At the PBE+D3(BJ) level, ZrPtSe4 (P2/m) shows a conventional cell volume of 133.3 Å³, a number of formula units Z of 1 and a volume per atom of 22.22 Å³.
At the r2SCAN level, Hf5O2N5 (No. 12) shows a volume of the unit cell of 277.9 Å³ and a number of formula units Z of 2.
According to HSE06, Zr3AuAl3Si2 (No. 189) has a volume of the conventional unit cell (9 atoms) of 155.5 Å³ and a volume per atom of 17.28 Å³.
According to r2SCAN, HfTa5W6 (No. 71) has a conventional cell volume of 408.4 Å³ and a number of atoms in the cell of 24.
According to PET-MAD-S 1.6 (machine-learned potential), GaBNP (Cm) has a conventional cell volume of 193.1 Å³ and a number of formula units Z of 4.
At the PBEsol level, TiGeO4 (No. 20) shows a unit cell volume of 491.2 Å³, a number of formula units Z of 4 and a volume per atom of 20.47 Å³.
According to PBEsol, KGeP (No. 160) has a unit cell volume (hexagonal axes) of 222.3 Å³ and a number of formula units Z of 3.
According to r2SCAN+D3(BJ)-ATM, SrTcO3 (No. 12) has a unit cell volume of 298.1 Å³ and a number of atoms in the cell of 20.
At the r2SCAN level, KEuMo2O8 (P-1) shows a cell volume of 347.5 Å³, a number of formula units Z of 2 and a volume per atom of 14.48 Å³.
According to HSE06, AuBiO4 (No. 82) has a cell volume V (Z = 2) of 197.0 Å³.
According to r2SCAN+D3(BJ), SbP5 (No. 8) has a unit cell volume (12 atoms) of 246.4 Å³ and a volume per atom of 20.53 Å³.
According to PBEsol, VNbO4 (No. 51) has a cell volume of 210.7 Å³ and a number of atoms in the cell of 12.
According to r2SCAN+rVV10, RbCr3As3 (No. 11) has a unit cell volume of 322.0 Å³ and a number of formula units Z of 2.
According to EAM (force field), Pd4Ag5 (No. 139) has a volume of the conventional unit cell (Z = 2) of 284.8 Å³.
According to r2SCAN+U, Lu5Cu3O12 (No. 199) has a volume of the unit cell (Z = 4) of 1008 Å³.
At the LDA level, PbSnSbH (No. 38) shows a unit cell volume (8 atoms) of 178.9 Å³ and a volume per atom of 22.36 Å³.
At the LDA level, MgCdIn4O8 (F-43m) shows a cell volume (56 atoms) of 739.7 Å³.
At the HSE06 level, Mo2Ag2CoAl3 (No. 99) (remark: doubtful) shows a volume of the unit cell (Z = 1) of 122.6 Å³.
According to HSE06, Li2SnN2 (No. 164) has a unit cell volume (5 atoms) of 49.30 Å³ and a volume per atom of 9.860 Å³.
According to r2SCAN+rVV10, scheelite-type SrZnF4 has a volume of the conventional unit cell (24 atoms) of 339.1 Å³.
According to r2SCAN+rVV10, CsTi2OTe2 (No. 123) has a cell volume V of 151.4 Å³ and a number of formula units Z of 1.
At the PBEsol level, TaMnNi2 (P4/mmm) shows a conventional cell volume of 48.53 Å³ and a number of atoms in the cell of 4.
According to r2SCAN+rVV10, SrCd2I6 (No. 164) has a conventional cell volume of 346.4 Å³ and a number of formula units Z of 1.
According to r2SCAN, LiMgBi (No. 186) has a unit-cell volume (6 atoms) of 154.6 Å³.
According to r2SCAN, EuSiF6 (R-3m) has a conventional cell volume (hexagonal axes) of 281.3 Å³ and a number of formula units Z of 3.
At the r2SCAN+U level, Ta2MoO6 (P-31m) shows a unit cell volume of 107.2 Å³ and a number of formula units Z of 1.
According to WC, ZrPo (P63/mmc) has a unit cell volume of 104.4 Å³ and a number of atoms in the cell of 4.
At the PBE level, Ta2MoLi (Fm-3m) shows a volume of the unit cell (Z = 4) of 262.7 Å³.
According to r2SCAN, Ag2InGa6 (No. 12) has a cell volume of 347.0 Å³, a number of atoms in the cell of 18 and a volume per atom of 19.28 Å³.
At the PBEsol level, KNaY4Cu2S8 (No. 38) shows a unit cell volume of 685.8 Å³ and a number of formula units Z of 2.
According to r2SCAN, KCdP (No. 187) has a volume of the unit cell (3 atoms) of 84.63 Å³ and a volume per atom of 28.21 Å³.
At the r2SCAN level, La4CoZn (No. 2) shows a unit cell volume of 699.1 Å³ and a number of formula units Z of 4.